formula	symmetry	functional	remark	near-Fermi-level density of states (DOS, window half-width ≈ 0.2 eV) [states/eV per atom]
Bi3In3Au	I4mm, #107	HSEsol	doubtful	0.444
Sn3SiGe4	R3m, #160	r²SCAN+SOC	-	0.108